Computed values

Q: What does DFT-r2SCAN give for Mn6In2O9 (P-31m)?
A: The magnetic moment is 0.00 μB/formula unit.

Task: estimate the DFT-r2SCAN result for Ge₂NiPr (Cmcm) (remark: 4f moments left out).
Answer: magnetic moment 0.00 μB/formula unit

Task: estimate the r²SCAN+rVV10 result for CaNbSe₃ (R3̄).
Answer: magnetic moment 1.0 μB/formula unit

Q: What does rev-vdW-DF2+SOC give for C₃Si₂V (P3m1) (remark: another spin order may be lower)?
A: The magnetic moment is 0.55 μB/formula unit.

Q: What does r²SCAN+rVV10 give for F₂NiS₂ (C2/m) (remark: another spin order may be lower)?
A: The magnetic moment is 1.79 μB/formula unit.

Task: estimate the DFT-r2SCAN result for Ca₂N₄NpY (P2/m).
Answer: magnetic moment 2.0 μB/formula unit

Task: estimate the DFT-r2SCAN result for Cu2HgS2 (Amm2).
Answer: magnetic moment 0.00 μB/formula unit

Task: estimate the PW91 result for Mn3GaN (Pm-3m).
Answer: magnetic moment 2.81 μB/formula unit

Task: estimate the DFT (LDA) result for Fe₃Sn (Fm3̄m).
Answer: magnetic moment 6.08 μB/formula unit

Q: What does r²SCAN+rVV10 give for Fe₄H₁₀Mg₇O₁₈ (Cm) (remark: the magnetic order is undecided)?
A: The magnetic moment is 5.00 μB/formula unit.

Task: estimate the vdW-DF-cx result for Ti2Si2O7 (C2/m) (remark: other calculations of this phase find no net moment).
Answer: magnetic moment 1.98 μB/formula unit

Q: What does PBEsol+SOC give for La₂LiO₆Os (P2₁/c) (remark: other calculations of this phase find no net moment)?
A: The magnetic moment is 2.74 μB/formula unit.

Q: What does DFT-PBE give for Ca₂InNbO₆ (P2₁/c)?
A: The magnetic moment is 0.00 μB/formula unit.

Task: estimate the HSEsol result for In₁₆PbS₁₆Se₇ (P1).
Answer: magnetic moment 0.00 μB/formula unit

Task: estimate the PBEsol+SOC result for CoTa₂W₂ (I4/mmm) (remark: not the ground state).
Answer: magnetic moment 1.41 μB/formula unit

Task: estimate the DFT-HSE06 result for alpha-manganese(IV) oxide (remark: not the ground state).
Answer: magnetic moment 3.0 μB/formula unit

Task: estimate the r²SCAN+rVV10 result for hafnium silicon telluride (HfSiTe) (P4/nmm).
Answer: magnetic moment 0.00 μB/formula unit

Task: estimate the DFT-r2SCAN result for Al₈Ca₅Sr₄ (P6̄m2).
Answer: magnetic moment 0.37 μB/formula unit

Q: What does DFT-HSE06 give for TiHfZn4 (F-43m)?
A: The magnetic moment is 2.64 μB/formula unit.

Task: estimate the r²SCAN+rVV10 result for AlInPd₄ (Pmc2₁).
Answer: magnetic moment 0.00 μB/formula unit

Q: What does DFT-r2SCAN give for OsSe2 (Pnnm)?
A: The magnetic moment is 0.00 μB/formula unit.

Task: estimate the r²SCAN+U+rVV10 result for cryolite-type CuF₆Na₃ (remark: the magnetic order is undecided).
Answer: magnetic moment 2.0 μB/formula unit

Q: What does HSEsol give for AsAuO₄ (C2/c)?
A: The magnetic moment is 0.00 μB/formula unit.

Q: What does rev-vdW-DF2 give for oxygen monofluoride (OF) (C2)?
A: The magnetic moment is 0.00 μB/formula unit.